Simulation summary

Ta8Al2SiGe (P422) was studied in DFT-r2SCAN, where its mass per unit volume equals 13.30 g/cm3, its nearest-neighbor distance averaged over all atoms equals 2.613 Å, its a equals 6.270 Å, its lattice parameter c equals 5.089 Å, its average distance from Si to its 10 nearest neighbors equals 2.627 Å and its average distance from Ge to its 10 nearest neighbors equals 2.677 Å.